First-principles data

[HSE06 + SOC] strontium hafnate [Cmcm], p-type carriers: Seebeck coefficient at 600 K (doping 1e+18 per cm³) = 804 μV/K, Seebeck coefficient at 600 K (doping 1e+19 per cm³) = 606 μV/K, Seebeck coefficient at 600 K (doping 1e+20 per cm³) = 409 μV/K, Seebeck coefficient at 600 K (doping 1e+21 per cm³) = 223 μV/K